Computed values

In2FeMnO6 (#187) by LDA+U → spin-spiral wavenumber q (generalised Bloch theorem) 712 ° per nm